DFT results

AgNb2 in Fmmm, #69 by DFT (PBEsol) (remark: without LO-TO splitting) -> highest optical phonon frequency at Γ 199 cm-1
SnTiCrO6 in P4_2nm, #102 by r²SCAN+U (remark: has imaginary modes; without LO-TO splitting) -> highest optical phonon frequency at Γ 792 cm-1
CoNiP2O7 in C2, #5 by r²SCAN+U (remark: without LO-TO splitting) -> highest optical phonon frequency at Γ 1147 cm-1
Pd2MgF8 in C2/m, #12 by DFT (r2SCAN) (remark: without LO-TO splitting) -> highest optical phonon frequency at Γ 611 cm-1